Computed values

Within DFT (LDA), ZnSnPAs in No. 160 is found to have a unit cell volume (hexagonal axes, 12 atoms) of 274.4 Å³. Within PET-OMat-S+D3(BJ) (machine-learned potential), ordered YSc0.5Ga0.5N2 in No. 160 is found to have a unit cell volume (hexagonal axes, 24 atoms) of 296.3 Å³. Within r2SCAN+rVV10, V3O6(PO4) in No. 81 is found to have a unit cell volume of 160.0 Å³ and a number of atoms in the cell of 14. Within MACE-MPA-0 (machine-learned potential), Ca2Co2O5 in No. 55 (remark: doubtful: it relaxed to a cell whose proportions differ from the given one's by over 8%) is found to have a unit cell volume of 213.6 Å³ and a number of formula units Z of 2. AgNiI4 in No. 5 was studied in PET-OMat-S+D3(BJ) (machine-learned potential) (remark: doubtful), where its unit cell volume (Z = 2) equals 400.5 Å³. BaHgBr6 in No. 10 was studied in r2SCAN+rVV10, where its unit cell volume (8 atoms) equals 289.8 Å³. ZrHgTe2 in R-3m was studied in DFT-PBEsol, where its unit cell volume (hexagonal axes, 12 atoms) equals 339.5 Å³. Within DFT-HSE06, Lu4HfGe2O12 in No. 8 is found to have a unit cell volume of 449.5 Å³ and a number of atoms in the cell of 38. TlY2Cl7 in No. 8 was studied in DFT-HSE06, where its unit cell volume equals 606.6 Å³ and its number of formula units Z equals 2. Within DFT-PBEsol, Cs2Mg2KTlTe4 in Cm is found to have a unit cell volume of 810.3 Å³ and a number of atoms in the cell of 20. Within DFT-HSE06, Fr2PIBr4 in No. 107 is found to have a unit cell volume (Z = 2) of 698.7 Å³. Within rev-vdW-DF2, W2MoVTe8 in P3m1 is found to have a unit cell volume (Z = 1) of 304.2 Å³. In6NSb2PAs2 in No. 8 was studied in PET-MAD-S 1.6 (machine-learned potential), where its unit cell volume (24 atoms) equals 655.2 Å³ and its volume per atom equals 27.30 Å³. Within PET-OMat-S (machine-learned potential), Ba2LaRuO6 in No. 2 (remark: not the ground state) is found to have a unit cell volume of 160.5 Å³ and a number of formula units Z of 1. Within PET-OMat-S (machine-learned potential), HfAlB4 in No. 47 is found to have a unit cell volume of 55.71 Å³ and a number of atoms in the cell of 6. Within DFT-r2SCAN, VP2O7 in No. 43 is found to have a unit cell volume (80 atoms) of 1026 Å³ and a volume per atom of 12.83 Å³. Ti6IrGa2 in No. 189 was studied in MACE-MPA-0 (machine-learned potential), where its unit cell volume (Z = 1) equals 148.5 Å³ and its volume per atom equals 16.50 Å³. rock-salt tin selenide was studied in DFT (LDA), where its unit cell volume equals 204.1 Å³, its number of formula units Z equals 4 and its volume per atom equals 25.52 Å³. CrPb2 in No. 139 was studied in LAK (remark: not the ground state), where its unit cell volume equals 180.2 Å³, its number of atoms in the cell equals 6 and its volume per atom equals 30.04 Å³. Within DFT-r2SCAN, Zr2Rh2Au in P4/mbm is found to have a unit cell volume of 179.3 Å³, a number of atoms in the cell of 10 and a volume per atom of 17.93 Å³. GdPtBi in No. 216 was studied in r2SCAN+rVV10, where its unit cell volume equals 302.3 Å³ and its number of atoms in the cell equals 12. BaAl2Po4 in No. 97 was studied in DFT-HSE06, where its unit cell volume (Z = 2) equals 536.3 Å³ and its volume per atom equals 38.31 Å³. Within r2SCAN+U, Ni2Ge3O8 in No. 12 is found to have a unit cell volume of 265.7 Å³ and a number of atoms in the cell of 26. Within DFT-r2SCAN, Cs5AgF in No. 15 is found to have a unit cell volume (28 atoms) of 2274 Å³ and a volume per atom of 81.22 Å³. Within SevenNet-0 (machine-learned potential), Y2ScFe9 in No. 166 is found to have a unit cell volume (hexagonal axes) of 531.6 Å³, a number of formula units Z of 3 and a volume per atom of 14.77 Å³. double perovskite La2MgZrO6 was studied in DFT-r2SCAN, where its unit cell volume (20 atoms) equals 265.2 Å³. Within DFT-PBEsol, Hf3Ni2Si3Ge in No. 8 is found to have a unit cell volume (Z = 2) of 269.0 Å³. FeCoNi3 in No. 8 was studied in DFT-r2SCAN, where its unit cell volume equals 108.0 Å³ and its number of formula units Z equals 2. Within DFT-r2SCAN, Ga5BN6 in R3 is found to have a unit cell volume (hexagonal axes, 36 atoms) of 372.6 Å³. vulcanite copper monotelluride in No. 59 was studied in DFT-PBE, where its unit cell volume equals 102.1 Å³, its number of atoms in the cell equals 4 and its volume per atom equals 25.52 Å³. CsNdMo2O8 in Pccm was studied in r2SCAN+rVV10, where its unit cell volume (Z = 2) equals 396.0 Å³ and its volume per atom equals 16.50 Å³. CsCuS2 in Cmcm was studied in DFT-r2SCAN, where its unit cell volume (Z = 4) equals 565.4 Å³.